Crystal & Space group & Case & Theory & Remark & Result & expt. \\
\hline
SiZrOx glass (Si:Zr = 80:20) & - & - & r²SCAN+rVV10 & a learned potential made the glass; the cells have voids; this method failed its lab check; its conductivities tend to be low & Allen–Feldman thermal conductivity κ_AF at T = 600 K 0.926 W/mK & - \\
monoclinic Ge3TeSe2 & P21/m & - & r²SCAN+rVV10 & - & stiffness matrix element C46 -4.3 GPa & - \\
NiSi2P3 & Cm & Cm order & r²SCAN+rVV10 & - & DOS within ~0.4 eV of E_F 0.288 states/eV per atom & - \\
cubic Ca6Mg2O & Fm-3m & - & DFT-r2SCAN & - & dip position in the reflection spectrum 630 nm; reflectivity at the dip 60 % & - \\
monoclinic PS3F & Pc & - & r²SCAN+rVV10 and r²SCAN & - & stiffness matrix element C11 28.3 GPa; stiffness matrix element C12 6.0 GPa; stiffness matrix element C13 2.5 GPa; stiffness matrix element C22 25.5 GPa; stiffness matrix element C23 8.5 GPa; stiffness matrix element C33 20.7 GPa & - \\
trigonal Ac2O3 & P-3m1 & - & DFT-HSE06 & - & electronic contribution to the dielectric constant 3.99; optical refractive index 2.00; birefringence δ 0.008; optical reflectivity at photon energies below E_g 0.111; α_el 10.9 Å³ per formula unit & - \\
an amorphous solid of 20.0% Li2O, 80.0% GeO2 by moles & - & - & r²SCAN+rVV10 & a learned potential made the glass & harmonic lattice specific heat C_V at 100 K 0.238 J g⁻¹ K⁻¹; harmonic lattice specific heat C_V at 150 K 0.360 J g⁻¹ K⁻¹; harmonic lattice specific heat C_V at 200 K 0.457 J g⁻¹ K⁻¹; harmonic lattice specific heat C_V at 250 K 0.533 J g⁻¹ K⁻¹; harmonic lattice specific heat C_V at 300 K 0.592 J g⁻¹ K⁻¹; harmonic lattice specific heat C_V at 400 K 0.672 J g⁻¹ K⁻¹ & - \\
monoclinic HfS2 & P21/c & - & DFT-r2SCAN & - & frequency of the lowest Γ-point optical mode (negative values denote imaginary frequencies) 73.73 cm-1; average electronic part of the relative permittivity 9.435; zero-frequency electronic refractive index (directional average) 3.072 & HfS2 (CdI2 type, P-3m1): electronic permittivity = 5.3 (in the basal plane, 298 K, infrared reflectance); HfS2 (P-3m1): refractive index = 2.49 \\
monoclinic Al4N3P & Pm & neutral vacant N site (Va(N)) (site 2 of 3), 32-atom simulation cell & DFT-PBEsol & doubtful: the moment doesn't fit the electron count, so bands are partly filled on this k-mesh & total magnetization of the cell 0.777 μ_B; maximum local spin moment 0.048 μ_B & - \\
triclinic SrMoON2 & P1 & - & DFT-r2SCAN & - & stiffness matrix element C45 2.7 GPa; stiffness matrix element C46 -1.0 GPa; stiffness matrix element C56 -15.8 GPa & - \\
tetragonal Nb4NiBi2 & I4/mcm & - & DFT-r2SCAN & - & total DOS at the Fermi energy calculated with SOC 0.89 per eV per atom & - \\
Cu2MgSiS4(110) grown on 4H SiC(10-10) & - & - & r²SCAN+rVV10 & - & work of separation 1.71 J/m^2; shortest interfacial contact distance 1.85 Å; interfacial dipole energy -0.0421 eV & - \\
trigonal CaAg2Se2 & P-3m1 & substitutional Bi impurity at the Ca site (Bi(Ca)), substituted fraction x = 1/6 & DFT (LDA) & doubtful: it includes the strain energy of another functional's geometry & ΔE_sub 4.75 eV & - \\
rock-salt BaTe & Fm-3m & - & r²SCAN+rVV10 & - & E_f -2.11 eV per atom & formation enthalpy = -269.6 kJ/mol, or -1.397 eV/atom \\
trigonal CsGaMo2O8 & P-3m1 & - & r²SCAN shifted to the HSE06 gap & - & refractive index in the long-wavelength limit 1.81; electronic contribution to the dielectric constant 3.28; RI at 589 nm 1.85; Δn(λ → ∞) 0.024; optical birefringence at 589 nm 0.025; Abbe no. 32 & - \\
tetragonal BaNd2PdO5 & P4/mbm & - & DFT-r2SCAN & 4f levels left out & convex hull distance ΔE_hull 0.0 meV per atom; D_calc 7.51 g/cm³ & - \\